Compound  Method  Remark  Result
a-FeCoNiB (atomic ratio Fe:Co:Ni:B = 62:14:7:17)  r2SCAN meta-GGA  a learned potential made the glass  vibrational specific heat (harmonic, T = 100 K) 0.233 J/(g K); vibrational specific heat (harmonic, T = 150 K) 0.330 J/(g K); vibrational specific heat (harmonic, T = 200 K) 0.386 J/(g K); vibrational specific heat (harmonic, T = 250 K) 0.421 J/(g K); vibrational specific heat (harmonic, T = 300 K) 0.443 J/(g K); vibrational specific heat (harmonic, T = 400 K) 0.468 J/(g K)
non-crystalline GeSbSe (atomic ratio Ge:Sb:Se = 5:27:68)  r²SCAN+rVV10  a learned potential made the glass  vibrational specific heat (harmonic, T = 100 K) 0.207 J/(g K); vibrational specific heat (harmonic, T = 150 K) 0.239 J/(g K); vibrational specific heat (harmonic, T = 200 K) 0.254 J/(g K); vibrational specific heat (harmonic, T = 250 K) 0.261 J/(g K); vibrational specific heat (harmonic, T = 300 K) 0.266 J/(g K); vibrational specific heat (harmonic, T = 400 K) 0.270 J/(g K)
non-crystalline BC (atomic ratio B:C = 55:45, 1.719 g/cc)  r²SCAN+rVV10  a learned potential made the glass  vibrational specific heat (harmonic, T = 500 K) 1.55 J/(g K); vibrational specific heat (harmonic, T = 600 K) 1.70 J/(g K)
non-crystalline Sn–In–Al–O (22.1 at.% Sn, 9.6 at.% In, 3.9 at.% Al and 64.4 at.% O)  r²SCAN+rVV10  a learned potential made the glass  vibrational specific heat (harmonic, T = 500 K) 0.456 J/(g K); vibrational specific heat (harmonic, T = 600 K) 0.472 J/(g K)
non-crystalline SbTeSe (atomic ratio Sb:Te:Se = 5:8:87)  r²SCAN+rVV10  a learned potential made the glass  vibrational specific heat (harmonic, T = 500 K) 0.289 J/(g K); vibrational specific heat (harmonic, T = 600 K) 0.290 J/(g K)
non-crystalline GeSbSe (atomic ratio Ge:Sb:Se = 22:42:36)  r²SCAN+rVV10  a learned potential made the glass  vibrational specific heat (harmonic, T = 100 K) 0.196 J/(g K); vibrational specific heat (harmonic, T = 150 K) 0.226 J/(g K); vibrational specific heat (harmonic, T = 200 K) 0.240 J/(g K); vibrational specific heat (harmonic, T = 250 K) 0.247 J/(g K); vibrational specific heat (harmonic, T = 300 K) 0.251 J/(g K); vibrational specific heat (harmonic, T = 400 K) 0.255 J/(g K)
non-crystalline Sb<sub>3</sub>Se<sub>7</sub>  r²SCAN+rVV10  -  vibrational specific heat (harmonic, T = 100 K) 0.207 J/(g K); vibrational specific heat (harmonic, T = 150 K) 0.238 J/(g K); vibrational specific heat (harmonic, T = 200 K) 0.251 J/(g K); vibrational specific heat (harmonic, T = 250 K) 0.258 J/(g K); vibrational specific heat (harmonic, T = 300 K) 0.262 J/(g K); vibrational specific heat (harmonic, T = 400 K) 0.266 J/(g K)
a-WTaB (atomic ratio W:Ta:B = 55:5:40)  r2SCAN meta-GGA  a learned potential made the glass  vibrational specific heat (harmonic, T = 500 K) 0.198 J/(g K); vibrational specific heat (harmonic, T = 600 K) 0.204 J/(g K)
non-crystalline Sn–Zn–In–O (23.5 at.% Sn, 9.7 at.% Zn, 4.1 at.% In and 62.8 at.% O)  r²SCAN+rVV10  a learned potential made the glass  vibrational specific heat (harmonic, T = 500 K) 0.458 J/(g K); vibrational specific heat (harmonic, T = 600 K) 0.472 J/(g K)
amorphous N31H26Si23C20 at 2.621 g/cm³  r²SCAN+rVV10  a learned potential made the glass  vibrational specific heat (harmonic, T = 100 K) 0.188 J/(g K); vibrational specific heat (harmonic, T = 150 K) 0.357 J/(g K); vibrational specific heat (harmonic, T = 200 K) 0.520 J/(g K); vibrational specific heat (harmonic, T = 250 K) 0.670 J/(g K); vibrational specific heat (harmonic, T = 300 K) 0.805 J/(g K); vibrational specific heat (harmonic, T = 400 K) 1.03 J/(g K)
non-crystalline GeTeS (atomic ratio Ge:Te:S = 50:15:35)  r²SCAN+rVV10  a learned potential made the glass  vibrational specific heat (harmonic, T = 500 K) 0.364 J/(g K); vibrational specific heat (harmonic, T = 600 K) 0.367 J/(g K)
non-crystalline SiTe (atomic ratio Si:Te = 48:52)  r²SCAN+rVV10  a learned potential made the glass  vibrational specific heat (harmonic, T = 100 K) 0.181 J/(g K); vibrational specific heat (harmonic, T = 150 K) 0.224 J/(g K); vibrational specific heat (harmonic, T = 200 K) 0.252 J/(g K); vibrational specific heat (harmonic, T = 250 K) 0.269 J/(g K); vibrational specific heat (harmonic, T = 300 K) 0.280 J/(g K); vibrational specific heat (harmonic, T = 400 K) 0.293 J/(g K)
a-FeB (atomic ratio Fe:B = 69:31)  r2SCAN meta-GGA  a learned potential made the glass  vibrational specific heat (harmonic, T = 500 K) 0.550 J/(g K); vibrational specific heat (harmonic, T = 600 K) 0.563 J/(g K)
amorphous Co81B19  r2SCAN meta-GGA  a learned potential made the glass  vibrational specific heat (harmonic, T = 500 K) 0.473 J/(g K); vibrational specific heat (harmonic, T = 600 K) 0.481 J/(g K)
non-crystalline Si–P–Ca–O (23.8 at.% Si, 5.4 at.% P, 4.8 at.% Ca and 66 at.% O)  r²SCAN+rVV10  a learned potential made the glass; the cells have voids  vibrational specific heat (harmonic, T = 100 K) 0.275 J/(g K); vibrational specific heat (harmonic, T = 150 K) 0.423 J/(g K); vibrational specific heat (harmonic, T = 200 K) 0.546 J/(g K); vibrational specific heat (harmonic, T = 250 K) 0.647 J/(g K); vibrational specific heat (harmonic, T = 300 K) 0.731 J/(g K); vibrational specific heat (harmonic, T = 400 K) 0.859 J/(g K)
non-crystalline GeSeS (atomic ratio Ge:Se:S = 37:13:50)  r²SCAN+rVV10  a learned potential made the glass  vibrational specific heat (harmonic, T = 500 K) 0.451 J/(g K); vibrational specific heat (harmonic, T = 600 K) 0.456 J/(g K)
non-crystalline La–Hf–Ta–O (24.8 at.% La, 9.2 at.% Hf, 3 at.% Ta and 63 at.% O)  r²SCAN+rVV10  a learned potential made the glass  vibrational specific heat (harmonic, T = 500 K) 0.347 J/(g K); vibrational specific heat (harmonic, T = 600 K) 0.356 J/(g K)
non-crystalline GaSbTeSe (atomic ratio Ga:Sb:Te:Se = 11:55:16:18)  r²SCAN+rVV10  a learned potential made the glass  vibrational specific heat (harmonic, T = 100 K) 0.180 J/(g K); vibrational specific heat (harmonic, T = 150 K) 0.204 J/(g K); vibrational specific heat (harmonic, T = 200 K) 0.214 J/(g K); vibrational specific heat (harmonic, T = 250 K) 0.219 J/(g K); vibrational specific heat (harmonic, T = 300 K) 0.221 J/(g K); vibrational specific heat (harmonic, T = 400 K) 0.224 J/(g K)
non-crystalline Si–Mg–O–N (24.2 at.% Si, 17.5 at.% Mg, 43.1 at.% O and 15.2 at.% N)  r²SCAN+rVV10  a learned potential made the glass  vibrational specific heat (harmonic, T = 500 K) 1.01 J/(g K); vibrational specific heat (harmonic, T = 600 K) 1.07 J/(g K)
non-crystalline AsTeS (atomic ratio As:Te:S = 19:8:73)  r²SCAN+rVV10  a learned potential made the glass  vibrational specific heat (harmonic, T = 500 K) 0.500 J/(g K); vibrational specific heat (harmonic, T = 600 K) 0.506 J/(g K)
a-TaSi (atomic ratio Ta:Si = 62:38)  r2SCAN meta-GGA  a learned potential made the glass  vibrational specific heat (harmonic, T = 100 K) 0.114 J/(g K); vibrational specific heat (harmonic, T = 150 K) 0.146 J/(g K); vibrational specific heat (harmonic, T = 200 K) 0.165 J/(g K); vibrational specific heat (harmonic, T = 250 K) 0.177 J/(g K); vibrational specific heat (harmonic, T = 300 K) 0.184 J/(g K); vibrational specific heat (harmonic, T = 400 K) 0.191 J/(g K)
non-crystalline Si–Al–O–N (33 at.% Si, 2.1 at.% Al, 56.5 at.% O and 8.4 at.% N)  r²SCAN+rVV10  a learned potential made the glass  vibrational specific heat (harmonic, T = 500 K) 0.970 J/(g K); vibrational specific heat (harmonic, T = 600 K) 1.04 J/(g K)
non-crystalline C:H (95 at.% C and 5 at.% H, 3.084 g/cc)  r²SCAN+rVV10  a learned potential made the glass; the glass is under strong stress  vibrational specific heat (harmonic, T = 100 K) 0.0518 J/(g K); vibrational specific heat (harmonic, T = 150 K) 0.155 J/(g K); vibrational specific heat (harmonic, T = 200 K) 0.300 J/(g K); vibrational specific heat (harmonic, T = 250 K) 0.469 J/(g K); vibrational specific heat (harmonic, T = 300 K) 0.644 J/(g K); vibrational specific heat (harmonic, T = 400 K) 0.967 J/(g K)
non-crystalline SiCOH (atomic ratio Si:C:O:H = 28:57:10:5, 2.458 g/cc)  r²SCAN+rVV10  a learned potential made the glass  vibrational specific heat (harmonic, T = 500 K) 1.09 J/(g K); vibrational specific heat (harmonic, T = 600 K) 1.18 J/(g K)